DFT results

CsCaI3 (P6_3/mmc, hexagonal) by r²SCAN+rVV10 → heavier-carrier mean m* 1.17 m_0, ⟨m*⟩(heavier carrier)/⟨m*⟩(lighter carrier) 1.47
CsIO3 (R3m, rhombohedral) by r²SCAN+rVV10 → heavier-carrier mean m* 1.10 m_0, ⟨m*⟩(heavier carrier)/⟨m*⟩(lighter carrier) 1.68
NaNbS2 (P63/mmc) by r²SCAN+rVV10 → heavier-carrier mean m* 0.65 m_0
BaPb2S3 (I4/mmm, tetragonal) by r²SCAN+rVV10 → heavier-carrier mean m* 0.29 m_0